Computed values

| Crystal | Symmetry | Functional | Ni 3d electron count per atom (filled states) | Mean energy of the filled nickel 3d states measured from the Fermi level [eV] | Al 3p electron count per atom (filled states) | Mean energy of the filled aluminum 3p states measured from the Fermi level [eV] |
|---|---|---|---|---|---|---|
| Ni3Al4 | No. 230 | r²SCAN | 8.9 | -2.59 | 2.3 | -4.22 |